Simulation summary

crystal & space group & method & calculated direct QP gap (G₀W₀+SOC) [eV] & calculated energy difference between the lowest direct and fundamental quasiparticle gaps (G₀W₀ including spin–orbit coupling) [eV] \\
\hline
C2NF3 & P21/c & G0W0 from r²SCAN & 12.74 & 0.00 \\